Calculated properties

La4MgZn2 [No. 166] by DFT-r2SCAN => avg. Bader vol. (La) 30.5 Å3, avg. Bader vol. (Mg) 19.1 Å3, avg. Bader vol. (Zn) 33.1 Å3